DFT results

| compound | space group | theory | result |
|---|---|---|---|
| AgCrF₄ | P2₁/c, #14 | DFT-r2SCAN | shear modulus 25 GPa; Young's modulus E 65 GPa |
| Cu₁₅ZnAl₄ | P4/mmm, #123 | DFT-r2SCAN | shear modulus 48.5 GPa; Young's modulus E 131 GPa; Poisson's ratio 0.35; D_calc 7.77 g/cm^3; K 151 GPa; universal anisotropy 5.1 |
| FePtAl | Cmcm, #63 | DFT-r2SCAN | shear modulus 76.3 GPa; Young's modulus E 201 GPa; Poisson's ratio 0.32; D_calc 11.3 g/cm^3; K 186 GPa; universal anisotropy 1.6 |
| Al₄SnSb₂Te | P-42m, #111 | DFT-r2SCAN | shear modulus 30 GPa; Young's modulus E 74 GPa |